DFT-r2SCAN run on cubic Na3HPo (Pm-3m) finished: electron band mass = 0.26 mₑ